First-principles data

Ir(111) on a Sr-terminated SrMoO3(001) substrate was studied in r2SCAN+rVV10, where its spacing equals 2.93 Å. BaMg2Ge2 (I4/mmm) was studied in r²SCAN, where its unscreened plasma energy of free electrons equals 1.99 eV, its lowest plasmon equals 12.05 eV, its sunlight absorbed by an opaque piece equals 54 %, its daylight through a 10 nm film equals 24 %, its width of hyperbolic range equals 0.00 eV and its mean interband ε2 from 800 to 2500 nm equals 13. SrBePH (P3m1) was studied in r²SCAN, where its volume equals 15 Å³/atom. Within r²SCAN, Ra2SiO4 (C2/m) is found to have a bulk modulus of 68 GPa. A substitutional fluorine impurity at the oxygen site in Pb2NbO8Se2Cl (P21) (2a position (0.33, 0.51, 0.76), optimal growth conditions for forming this defect) was studied in r2SCAN with HSE06 band edges (remark: further charges may be stable), where its formation energy with Fermi level at valence band top (charge +1) equals -1.79 eV. Within r²SCAN, Ti2Rh2SbAs (P-4m2) is found to have a hole mass (harmonic mean over directions) of 0.592 m_e. Within r²SCAN, CuRhScSi2 (F222) is found to have a density of states within about 0.4 eV of the Fermi level of 0.536 states/eV per atom. Within r2SCAN+rVV10, Ag3K2FrAs2 (R-3m) is found to have a field gradient Vzz (Fr) of -8.11 ×10²¹ V/m², a field gradient's asymmetry (Fr) of 0.00, a field gradient Vzz (K) of 0.83 ×10²¹ V/m², a field gradient's asymmetry (K) of 0.00, a quadrupole coupling size (K) of 1.22 MHz and a highest NQR line (K) of 0.608 MHz. Germanium on the zinc site in chalcopyrite ZnGeP2 (I-42d) was studied in r2SCAN with HSE06 band edges, where its unpaired electrons (charge +2) equals 0.00, its unpaired electrons (charge +1) equals 1 and its unpaired electrons (charge 0) equals 0.00. Within HSE06, Fe3TiSb2(PO4)6 (P1) is found to have a sizes of the largest moments within atomic spheres (Fe) of 4.01 μB and a sizes of the largest moments within atomic spheres (O) of 0.11 μB. SnGa3Ni12 (P4/mmm) was studied in r²SCAN, where its states at Fermi level with spin-orbit coupling equals 0.57 per eV per atom. VSnSe2 (P-6m2) was studied in r²SCAN, where its bulk modulus equals 53 GPa. Within r²SCAN, the (10-12) surface of Cu2La2GeSi (P-6m2) (outermost layer CuSi, subsurface 2 La) is found to have a work function of 3.3 eV. Within rVV10, C16H11N3 (P-1) (under 4 GPa) (remark: doubtful: the cell isn't fully relaxed) is found to have a hole mass (harmonic mean over directions) of 1.469 m_e. Within r2SCAN+U, ZnCuP2O7 (P21/c) is found to have a quadrupole coupling size (Zn) of 14.0 MHz and a highest NQR line (Zn) of 4.15 MHz. Within r²SCAN, the (001) surface of CsCd3Sn2 (C2/m) (remark: on (001), O next to Cs, H to Sn) is found to have an energy of H2O's fragments side by side in r2SCAN of 0.24 eV.